First-principles data

compound	symmetry	method	result
TlCuZrTe2Se	Cmcm	r²SCAN+rVV10	band centre from the valence band top (filled shells, Zr 4d) -3.14 eV; electrons per atom (filled shells, Te 5s) 1.8; band centre from the valence band top (filled shells, Te 5s) -11.42 eV; electrons per atom (filled shells, Te 5p) 4.5; band centre from the valence band top (filled shells, Te 5p) -2.84 eV; electrons per atom (filled shells, Se 4p) 4.7
Ir5ZnAl4	P4/mmm, tetragonal	r2SCAN meta-GGA	shear modulus 137 GPa; Young's modulus 346 GPa; Poisson ratio 0.27; density 14 g/cm³; hydrostatic bulk modulus 248 GPa; universal anisotropy index 0.01